Computed values

According to r2SCAN+rVV10, monoclinic TiWS<sub>4</sub> (No. 8) has a V/N of 19 Å^3/atom. According to DFT (LDA), hexagonal Sb<sub>2</sub>Te (No. 164) (+0.8% uniaxial strain along [1-100]) has a V/N of 30 Å^3/atom. According to DFT-HSE06, Ni4In3Sn3Sb2 (R3m) has a V/N of 20 Å^3/atom. At the vdW-DF2 level, PdCuZn2 (Pmmn) shows a V/N of 15 Å^3/atom.